Q: What does DFT-PBEsol give for ordered Cs0.5Rb0.25K0.25CdSb (space group C2/m, No. 12) (remark: doubtful: the gap is so narrow that the bands may be crossed or inverted)?
A: The calculated bandgap is 0.09 eV.

Q: What does DFT-r2SCAN give for Ca2Mg4Zn (space group R-3m, No. 166)?
A: The lightness (L*) is 89, the a* value is 2, the colour coordinate b* is -1 and the chroma in the CIE L*a*b* colour space is 3.